Compound, Theory, Work per unit area to separate the interface into two free surfaces [J/m^2], Shortest interfacial contact distance [Å], Junction contact potential [eV]
P63/mmc MnSb(10-10) on P63/mcm Hf5Ge3(10-10), r2SCAN+rVV10, 2.49, 2.76, 1.04
"P6/mmm MgB2(10-11) on Pmmn TaNi3(100), fit 2", r2SCAN+rVV10, 3.82, 2.03, -1.37